First-principles data

- rhombohedral ZrTi2Zn9 (R-3m, No. 166): r2SCAN E_hull 27 meV atom⁻¹, cohesion energy 2.60 eV per atom, D(E_F) 0.39 per eV per atom, unrenormalized Sommerfeld coefficient γ_0 11.2 mJ/(mol K²), density 7.15 g/cc
- tetragonal Ti2Pd9In (P4/mmm, No. 123): r2SCAN E_hull 0.0 meV atom⁻¹, cohesion energy 4.68 eV per atom, D(E_F) 0.30 per eV per atom, unrenormalized Sommerfeld coefficient γ_0 8.5 mJ/(mol K²), density 10.66 g/cc